According to r²SCAN+rVV10, Al5Sb3Te3 (Pmm2) (600 K) has a frequency below which heat is carried (50%) of 49 cm-1 and a frequency below which heat is carried (90%) of 95 cm-1.
According to r2SCAN meta-GGA, O7Ti2Zn3 (Cmc2_1) (300 K) has a lattice thermal conductivity (a) of 2.7 W/(m K), a lattice thermal conductivity (b) of 3.0 W/(m K) and a lattice thermal conductivity (c) of 3.0 W/(m K).
According to r2SCAN meta-GGA, InLa4Mg (C2/m) has a net moment of 0.02 μB/atom.
At the r²SCAN+rVV10 with HSE06 band edges level, the point defect Te_Cd in CdMgTe2 (P-4m2) (remark: further charges may be stable) shows an emission width at 300 K (hole capture at charge -2) of 0.34 eV.
According to r²SCAN+rVV10, BaGa2Se6Si (P1) (remark: without LO-TO splitting) has a top optical phonon of 436 cm-1.
At the r2SCAN meta-GGA level, AgCaO6Se2 (C2/c) shows an elastic constant (C11) of 56.5 GPa, an elastic constant (C12) of 28.9 GPa, an elastic constant (C13) of 30.6 GPa, an elastic constant (C22) of 111 GPa, an elastic constant (C23) of 58.9 GPa and an elastic constant (C33) of 95.2 GPa.
According to r2SCAN meta-GGA, AsFe2NY (Cmcm) has a mean Bader basin volume (Y) of 13.9 Å³, a mean Bader basin volume (Fe) of 11.6 Å³, a mean Bader basin volume (As) of 19.5 Å³ and a mean Bader basin volume (N) of 13.6 Å³.
At the r2SCAN meta-GGA level, CrO6PoSc (P-31c) shows a nearest neighbours (Cr–O) of 1.94 Å, a nearest neighbours (Po–O) of 2.10 Å and a nearest neighbours (Sc–O) of 2.15 Å.
At the r²SCAN+rVV10 level, C20H12MnN2O4 (C2/c) shows an electron density of states mass of 7.0 m_e, an effective density of conduction states at 300 K of 4.6e+20 per cm³, a distance to the next conduction band of its spin of 0.05 eV, a hole mass of 15 m_e, a hole density of states mass of 8.6 m_e and an effective density of valence states at 300 K of 6.3e+20 per cm³.
According to PET-OMat-S (machine-learned potential), Al4CuIr2Ni (C222) has a lowest optical phonon at the zone centre (negative if imaginary) of 107.0 cm⁻¹.
At the r²SCAN+rVV10 level, a (111) slab of Ba2CaS4Sn (P2/m) (top layer Ba2CaS4Sn, then Ba2CaS4Sn, from the bulk band edges) shows a surface ionization energy of 3.74 eV.
At the r2SCAN meta-GGA level, Zr4C2O (C2/m) shows an electrons per atom (filled shells, Zr 4d) of 2.8, a band centre from the Fermi level (filled shells, Zr 4d) of -2.87 eV, an electrons per atom (filled shells, C 2p) of 3.2, a band centre from the Fermi level (filled shells, C 2p) of -3.40 eV, an electrons per atom (filled shells, O 2p) of 4.9 and a band centre from the Fermi level (filled shells, O 2p) of -6.53 eV.
According to r2SCAN meta-GGA, Cd2Ho (P6/mmm) has a wavelength (dip in reflectance) of 490 nm and a reflectance (dip in reflectance) of 41 %.
According to r²SCAN+rVV10, C18H12F2O6 (P21/c) has a hole mass (along b) of 1.5 m_e.
According to r²SCAN + spin-orbit coupling, electrons in Ba3Ca2Si2N6 (C2/c) has a highest power factor over relaxation time (300 K) of 3.2 ×10¹⁰ W/(m K² s).
At the r²SCAN with HSE06 band edges level, Pb on Bi's site in Bi12SiO20 (I23) (in the growth that favours it most) (remark: further charges may be stable) shows a formation energy with Fermi level at valence band top (charge 0) of 1.20 eV and a formation energy with Fermi level at valence band top (charge -1) of 2.02 eV.
According to r2SCAN meta-GGA, Cd3Zn3Te3SSe2 (Cm) has a mean electron mass of 0.11 m_e.
According to MS-PBEl, AuLi2 (I4_1/amd) has an energy of formation of -0.44 eV/atom.
According to r2SCAN meta-GGA, LaNiSn (Pnma) has a highest mode slope of 6.7 cm-1/GPa, a highest mode Gruneisen parameter of 2.47, a least Gruneisen parameter of modes from 50 cm-1 of 0.7 and a bulk modulus of 69 GPa.
According to r2SCAN meta-GGA, Ba2RhIr3Sb4 (P-4m2) has a volume of 23.2 Å³/atom.
According to r2SCAN meta-GGA, the neutral point defect V_Mn in AlGaMn4 (P-1) (2i, frac. coords. 0.17 0.84 0.5, μ_Mn at the Mn-rich limit) has a unrelaxed formation energy of 1.47 eV and a change of net moment of 4 μB.
According to r2SCAN meta-GGA, PdRh2Si3 (Pnma) has an energy of formation of -0.76 eV/atom.
According to r²SCAN+rVV10, diyttrium carbide (0001) grown on BaAgSb(0001) (remark: this method failed a lab check: work of separation) has a work of separation of 0.42 J/m².
At the SOGGA level, Ni4InGa5 (Cm) shows a density of states within about 0.2 eV of the Fermi level of 0.283 states/eV per atom.